Simulation summary

Within r2SCAN linear response, LaCu₃Ni₄O₁₂ (space group Im3̄) (transition: Curie) is found to have a TC^MFA (linear response) of 641 K, a Weiss constant θ from linear-response Jij of 641 K and an energy width of the spin-wave dispersion from a linear-response (LR) calculation of 737 meV.
Within r2SCAN linear response, mean field, NiMn2FeO6 (space group R3) (transition: Curie) is found to have a TC^MFA (linear response) of 754 K.